## PtSn3S3Se5 [P3m1]
r2SCAN+rVV10 results
m_e*: 0.49 m₀